Simulation summary

rhombohedral Al3SrGe3 in R-3 by r2SCAN meta-GGA → C11 100 GPa, C12 37.0 GPa, C13 25.9 GPa, C33 67.5 GPa, C44 27.5 GPa, C14 1.0 GPa
rhombohedral TlK2SbCl6 in R3, neutral chlorine self-interstitial (Cl_i), 30-atom simulation cell by HSE06 hybrid DFT → calculated largest energy gap near the Fermi level 3.042 eV, calculated E_LUMO − E_HOMO 0.000 eV
PtSi contact on ZnO(10-10) by r2SCAN with HSE06 band edges (remark: this method failed its lab check) → n-type SBH -0.07 eV, p-type SBH 2.57 eV
monoclinic C2H12FN6O3P in Cm by HSE06 hybrid DFT → calculated energy gap 6.50 eV
hexagonal CrN2 in P6_3/mmc by r2SCAN meta-GGA → mass density 5.69 g/cm^3, E_hull (compound itself excluded from the hull) 235 meV atom⁻¹, cohesive energy of the solid 4.70 eV/atom
orthorhombic RhCo2Mo in Amm2 by r2SCAN + spin-orbit coupling → magnetocrystalline anisotropy coefficient 0.97 MJ/m³, MCA energy 0.15 meV per magnetic atom
cubic Mo15Ta in Pm-3m, neutral interstitial hydrogen atom (H_i), 32-atom simulation cell by r2SCAN+SOC → D(E) averaged from about 0.4 eV below to about 0.4 eV above E_F 0.555 states/eV per atom
monoclinic MnNi2Se6 in C2/m by HSE06 hybrid DFT → calculated energy gap 0.00 eV
monoclinic C36N2S5 in C2, (100) surface by r2SCAN+rVV10 → surface IP 4.89 eV
tetragonal CdHgMg2S4 in I-42m, nitrogen on the sulfur site (N_S), in the growth regime where the defect forms most readily by r2SCAN with HSE06 band edges → defect formation energy with E_F halfway between the VBM and CBM 3.83 eV
Cs3PbIn3Br8 in R-3m by r2SCAN+rVV10 → EFG V_zz (In) 1.66 ×10²¹ V/m², EFG asymmetry parameter η at the In site 0.16, magnitude of e²qQ/h at the In site 31.1 MHz, highest pure quadrupole resonance frequency of indium 5.17 MHz
rhombohedral SrCoSe2O8 in R-3, (10-14) surface, O-terminated, with O and O beneath, from the bulk band edges by HSE06 hybrid DFT → surface electron affinity χ 3.76 eV